Simulation summary

r²SCAN+U predicts that Bi1 Fe4 H4 Li12 O32 P7 in No. 1 has a unit cell volume of 606.0 Å³ and a number of atoms in the cell of 60.